DFT results

[r²SCAN+rVV10] SrPdSb (P6₃/mmc): cell volume V (6 atoms) = 161.7 Å³
[DFT-r2SCAN] Li₂Ba₂CeO₅ (C2/m): volume of the unit cell (Z = 2) = 301.0 Å³
[MS-PBEl] Ca2TlIO6 (R3): volume of the unit cell (hexagonal axes) = 485.3 Å³, number of formula units Z = 3, volume per atom = 16.18 Å³
[DFT-PBEsol] LaTi₂BiO₆ (R32): unit cell volume (hexagonal axes, 30 atoms) = 359.8 Å³
[r²SCAN+rVV10] Ba₂SmInTe₅ (Cmc2₁): cell volume = 1324 Å³, number of atoms in the cell = 36, volume per atom = 36.78 Å³
[DFT-PBEsol] LuGaB₂O₆ (R3̄): unit cell volume (hexagonal axes) = 296.2 Å³, number of atoms in the cell = 30, volume per atom = 9.875 Å³
[DFT-PBE] PZT 50/50 (Pb₂ZrTiO₆) (P4mm): unit cell volume = 142.4 Å³, number of atoms in the cell = 10
[DFT-r2SCAN] ScMoB₄ (P6/mmm): cell volume (6 atoms) = 55.20 Å³
[DFT-PBEsol] YInTeSe (R3m): unit cell volume (hexagonal axes, Z = 3) = 355.1 Å³, volume per atom = 29.59 Å³
[r²SCAN+rVV10] Mg₇Si₂Sb₂ (Cmm2): unit-cell volume (Z = 2) = 539.9 Å³, volume per atom = 24.54 Å³
[MACE-MPA-0 (machine-learned potential)] LaLuO3 (Pnma): volume of the conventional unit cell = 292.5 Å³, number of atoms in the cell = 20
[r²SCAN+rVV10] YIn₃Cl₆ (P2₁): unit-cell volume = 591.2 Å³, number of atoms in the cell = 20
[rev-vdW-DF2] In₄Ta₄MoSe₁₀ (P3̄m1): unit-cell volume (Z = 1) = 443.5 Å³
[DFT-PBEsol] Hg2SnSe2Te (Imm2): unit cell volume = 303.4 Å³, number of formula units Z = 2
[MACE-MPA-0 (machine-learned potential)] CaAg (Cmcm): unit-cell volume (8 atoms) = 219.0 Å³
[DFT-r2SCAN] inverse spinel magnesium gallate (Imma): unit-cell volume = 282.5 Å³, number of formula units Z = 4, volume per atom = 10.09 Å³
[r²SCAN+U] BaSrTiF₆ (P2₁): volume of the unit cell (Z = 8) = 1164 Å³, volume per atom = 16.17 Å³
[r²SCAN+D4] YBi₂O₄Cl (P4/mmm): cell volume V = 132.2 Å³, number of formula units Z = 1
[DFT-PBEsol] LiCdSn (P63/mmc): volume of the conventional unit cell = 130.8 Å³, number of formula units Z = 2, volume per atom = 21.81 Å³
[AM05] Heusler Rh2MnGe (Fm-3m): unit cell volume (Z = 4) = 212.8 Å³
[PBE+D3(BJ)] In₄Te₂SeS (P3m1): volume of the conventional unit cell (8 atoms) = 248.8 Å³
[DFT-PBEsol] CoAg (P6̄m2): cell volume (2 atoms) = 27.57 Å³, volume per atom = 13.79 Å³
[DFT-r2SCAN] LiMnSiO4 (Imma): conventional cell volume (Z = 4) = 261.2 Å³, volume per atom = 9.330 Å³
[r²SCAN+U] Na2Co(CO3)2 (R-3): volume of the conventional unit cell (hexagonal axes) = 343.5 Å³, number of atoms in the cell = 33, volume per atom = 10.41 Å³